Calculated properties

Ag2BeSiTe4 (121) surface (#82)
functional: DFT (r2SCAN)
E_surf: 0.37 J/m²

Ho2Fe17C3 (#166)
functional: DFT (r2SCAN)
partial DOS of Ho 5d states at EF per eV and Ho atom: 0.49
partial DOS of Fe 3d states at EF per eV and Fe atom: 0.41
partial DOS of C 2p states at EF per eV and C atom: 0.60

CdTiTeO6 (P312)
functional: DFT-PBEsol
ε(0): 17.6

strontium monogermanide (#62)
functional: DFT (r2SCAN)
ε2^inter(0.5 eV): 5.3
ε2^inter(0.75 eV): 9.5
ε2^inter(1 eV): 8.7
ε2^inter(1.25 eV): 7.5
ε2^inter(1.5 eV): 5.3
ε2^inter(2 eV): 13

CoMn2TiO6 (#146)
functional: r2SCAN+U shifted to the HSE06 gap
calculated absorption threshold measured from the band-gap energy: 0.10 eV
direct-transition absorption onset at α = 10 × 10⁴ cm⁻¹: 1.92 eV
coefficient of direct absorption for 589 nm light: 25 per μm
theoretical maximum power conversion efficiency of a 0.5 μm thick solar cell from direct absorption: 24.4 %

C4H17N2O12P3Zn2 (#7)
functional: hybrid DFT (HSE06)
calculated band gap: 6.66 eV

LaPtNiGa (#160)
functional: DFT (LDA)
calculated band gap: 0.00 eV

Ti2PdCu (#139)
functional: DFT (r2SCAN)
E_f: -0.30 eV atom⁻¹

Nb3RuPt2 (#51)
functional: DFT (r2SCAN)
free-carrier plasma frequency: 4.28 eV
rms Fermi velocity ⟨v_F²⟩^(1/2): 3.94 ×10⁵ m/s
resistivity–mean free path product (ρλ): 11.6 ×10⁻¹⁶ Ω m²
lowest plasma frequency ωp: 2.89 eV
max. plasma freq.: 5.31 eV
electrical resistivity times electron mean free path (ρ·λ) for transport along the best axis: 7.74 ×10⁻¹⁶ Ω m²

ScIn2S4 (#74)
functional: DFT-PBEsol
cell volume per atom: 22.8 Å3/atom

AcPdSb (#194)
functional: r2SCAN+rVV10
density of states at the Fermi level with spin-orbit coupling: 0.14 per eV per atom

MgIrO4 (#30), for T = 600 K
functional: DFT (r2SCAN)
upper cut-off frequency enclosing 50% of the integrated spectral thermal conductivity κ(ω): 84 cm⁻¹
upper cut-off frequency enclosing 90% of the integrated spectral thermal conductivity κ(ω): 189 cm⁻¹

cobalt (#223)
functional: DFT-PBEsol
mean density of states in a window of roughly ±0.2 eV centred on EF: 1.180 states/eV per atom
spin polarization near EF: -76.21 %
max. atomic spin moment ms: 1.745 μB
experiment: Co (P63/mmc): ordered moment = 1.72 μB (for Co, 0 K, neutron diffraction)

zinc orthostannate (#65), Sn-site Ni (Ni_Sn)
functional: r2SCAN with HSE06 band edges
remark: further charges may be stable
zero-phonon line energy E_ZPL for capture of a hole by the defect with charge -1: 1.31 eV
reorganisation energy λ for hole capture by a centre of charge -1: 0.46 eV
average phonon energy for hole capture in charge state -1: 53 meV
lower bound on the HR factor for hole capture at charge -1: 8.7
ΔEb (classical, nonradiative hole capture, q = -1): 0.39 eV
PL peak position for radiative hole capture by the -1 charge state: 0.85 eV

4Hc-TaSe2 (P63mc), Te substituting for Se (site 2 of 4), 1 in 24
functional: r2SCAN+D3(BJ)
mean density of states in a window of roughly ±0.4 eV centred on EF: 0.636 states/eV per atom

TiNi2Pd (#123)
functional: DFT-PBEsol
mean density of states in a window of roughly ±0.2 eV centred on EF: 0.540 states/eV per atom
Fermi velocity averaged over the Fermi surface: 1.859 10⁵ m/s
G_VRH: 103.9 GPa
isotropic Young's modulus in the Voigt–Reuss–Hill (VRH) scheme: 267.7 GPa
elastic tensor component C11: 316.9 GPa
elastic tensor component C12: 150.8 GPa

hafnium disulphide (#194), S-site F (F_S)
functional: r2SCAN+rVV10 with HSE06 band edges
(0/1+) charge transition level above the VBM: 1.85 eV
(0/1+) charge transition level below the CBM: 0.03 eV

ErCrTeO6 (P-31c), at 300 K
functional: r2SCAN+U
κph ∥ a: 13 W/(m·K)
κph ∥ b: 13 W/(m·K)
lattice thermal conductivity along the c axis: 11 W/(m·K)

Ti2Rh2Au (#127)
functional: DFT (r2SCAN)
partial DOS of Ti 3d states at EF per eV and Ti atom: 1.05
partial DOS of Rh 4d states at EF per eV and Rh atom: 0.27
partial DOS of Au 5d states at EF per eV and Au atom: 0.058

CuAl2Sn2As5 (#5)
functional: r2SCANh
calculated band gap: 1.04 eV

Rb3KPd2Te2O10 (P21/m)
functional: DFT (r2SCAN)
magnetic moment per atom: 0.00 μ_B/atom

KInSiGeO6 (#5)
functional: MACE-MPA-0 (machine-learned potential)
transverse wave speed cT in a polycrystalline solid: 3.355 km/s
Debye temperature (elastic): 467.6 K

SrZn4Si2 (#65)
functional: DFT (r2SCAN)
mean Bader atomic volume of strontium: 17.8 Å³
mean Bader atomic volume of zinc: 15.7 Å³
mean Bader atomic volume of silicon: 21.6 Å³

Y3PtSe2 (Fddd)
functional: DFT (r2SCAN)
DOS(EF): 0.47 per eV per atom